DFT results

crystal; symmetry; theory; longitudinal elastic wave velocity of the polycrystalline aggregate [km s⁻¹]; vt (polycrystal) [km s⁻¹]; ΘD (elastic) [K]; expt.
monoclinic AcI3 (actinium iodide); P21/m, no. 11; r2SCAN+rVV10, from the elastic constants; 1.99; 1.22; 106; -
monoclinic AsN9; P21/c, no. 14; r2SCAN, from the elastic constants; 2.66; 1.58; 211; -
triclinic Y4Zr3O12; P1, no. 1; r2SCAN, from the elastic constants; 7.17; 3.81; 535; -
ScAlO3 perovskite; Pnma; r2SCAN, from the elastic constants; 9.70; 5.54; 869; longitudinal speed of sound 10.08 km/s (perovskite, isotropic aggregate value), transverse speed of sound 5.72 km/s (perovskite, isotropic aggregate)
orthorhombic ordered Mg0.5Zn0.5O; Pna21, no. 33; r2SCAN, from the elastic constants; 6.80; 3.28; 482; -